Simulation summary

formula & space group & case & method & remark & energy of substitution [eV] \\
\hline
Cu2HgSiSTe3 & Cm & substitutional Bi impurity at the Hg site (BiHg), 1 in 4 & PET-OMAD-S (machine-learned potential) & - & 0.6 \\
Sr3Ag9In2 & C2/m & substitutional Al impurity at the In site (AlIn), 1 in 4 & DFT (LDA) & doubtful: it includes the strain energy of another functional's geometry & 0.2 \\
zirconium disilicide & C2/c & substitutional Na impurity at the Zr site (NaZr), 1 in 10 & DFT (PBEsol) & - & 3.7 \\
Sc4ZrZn & P4/mmm & substitutional Ag impurity at the Zn site (AgZn), 1 in 4 & DFT (LDA) & doubtful: it includes the strain energy of another functional's geometry & 0.3 \\
C40 chromium disilicide & - & substitutional S impurity at the Cr site (SCr), 1 in 9 & DFT (PBEsol) & - & 4.4 \\
LaCoC2 & Cc & Ni substituting for Co, 1 in 8 & DFT (PBEsol) & - & 0.0 \\
Heusler TiCo2Ga & - & substitutional Zr impurity at the Ti site (ZrTi), 1 in 8 & DFT (r2SCAN) & - & 0.5 \\
Fe2CoGe & F-43m & substitutional Bi impurity at the Co site (BiCo), 1 in 8 & DFT (PBEsol) & doubtful & 5.1 \\
Th3P4-type La3Se4 & - & substitutional Ba impurity at the La site (BaLa), 1 in 12 & r2SCAN+SOC & - & -0.3 \\
palladium & - & substitutional Pt (PtPd), 1 in 27 & DFT (PBEsol) & - & -0.1 \\
GaAl2N3 & C2/m & C substituting for N (site 1 of 4), 1 in 18 & MACE-MPA-0 (machine-learned potential) & - & 2.9 \\
Heusler TiNi2Al & - & substitutional Pb impurity at the Al site (PbAl), 1 in 8 & DFT (PBEsol) & - & 1.9 \\